| Compound | Space group | System | Method | Result |
|---|---|---|---|---|
| monoclinic Sc6Ni2N | P21/c | - | r2SCAN meta-GGA | spread of the superconducting gap over the Fermi surface in r2SCAN 42 %; coherence length without defects in r2SCAN 14 nm; London penetration depth without defects in r2SCAN 139 nm; product of λ and the phonons' mean square energy 323 meV²; logarithmic mean energy of the phonons that couple in r2SCAN 14.6 meV |
| cubic Na3AgBr3I | Pm-3m | - | GGA-PBEsol | bulk modulus 26 GPa |
| AgCu2F4 | C2/c | - | r2SCAN meta-GGA | nearest neighbours (Cu–F) 1.95 Å; nearest neighbours (Ag–F) 2.51 Å |
| La2TiPt4Sn3 | P-4m2 | - | r2SCAN meta-GGA | sizes of spin moments (with spin-orbit coupling, Ti) 0.66 μB |
| Ni3Sn-type lanthanum trialuminide | - | - | r2SCAN meta-GGA | electron phonon coupling lambda 0.28; three lowest branches share of lambda 17 %; superconducting temperature 0.00 K; superconducting temperature anisotropic 0.00 K; Sommerfeld coefficient with phonon enhancement 4.3 mJ/(K² mol of formula units); states of both spins at Fermi level 0.36 per eV per atom |
| trigonal KCaCeBr6 | P-31c | - | r²SCAN+U | energy of formation -2.2 eV/atom |
| monoclinic Ca2In3Sn4 | C2/m | - | r2SCAN meta-GGA | elastic constant (C44) 17.3 GPa; elastic constant (C55) 19.5 GPa; elastic constant (C66) 26.5 GPa; elastic constant (C15) -3.7 GPa; elastic constant (C25) -3.8 GPa; elastic constant (C35) -1.2 GPa |
| monoclinic C11H15N3O3 | P21 | - | r²SCAN+rVV10 | bulk modulus 12 GPa |
| monoclinic BaLa2WO7 | P21/c | at 300 kelvin | r2SCAN meta-GGA | lattice thermal conductivity (a) 2.2 W/(m K); lattice thermal conductivity (b) 2.4 W/(m K); lattice thermal conductivity (c) 2.2 W/(m K) |
| monoclinic Tl2InTaCl8 | P2/m | - | r²SCAN+rVV10 | electron density of states mass 1.9 m_e; effective density of conduction states at 300 K 6.5e+19 per cm³; distance to the next conduction band 0.00 eV; hole mass 0.63 m_e; hole density of states mass 2.1 m_e; effective density of valence states at 300 K 7.6e+19 per cm³ |
| PtIn2/6H-SiC(0001) | - | - | r2SCAN meta-GGA | interface energy 1.71 J/m² |
| cubic Cd3BeSe4 | P-43m | Cu(Cd) | r²SCAN+rVV10, against HSE06's band edges | peak of the defect's emission 0.53 eV; defect's classical barrier to capture 0.40 eV |